Simulation summary

Sn3SrCl8 (space group #221)
functional: r2SCAN+rVV10
theoretical minimum direct band gap: 3.34 eV
theoretical SOC-corrected band gap: 2.82 eV

As2Se2S (space group #12)
functional: GW (G0W0 from r2SCAN)
theoretical minimum direct band gap: 1.24 eV
renormalisation factor Z at the valence-band maximum: 0.75
quasiparticle residue at the bottom of the conduction band: 0.77
theoretical SOC-corrected band gap: 1.21 eV
theoretical smallest same-k valence-to-conduction gap with SOC: 1.21 eV
expt.: As2Se2S (amorphous): optical gap = 1.62 eV (298 K, glass; edge at 15% transmission, 0.178 cm thick (absorption about 8 cm-1), optical transmission)

NpGaCs2Br6 (space group #12)
functional: r2SCAN+U
theoretical minimum direct band gap: 2.62 eV
theoretical SOC-corrected band gap: 2.53 eV

NbTaRb2O6 (space group #225)
functional: HSE06
theoretical minimum direct band gap: 3.05 eV
theoretical SOC-corrected band gap: 2.97 eV
theoretical smallest same-k valence-to-conduction gap with SOC: 2.97 eV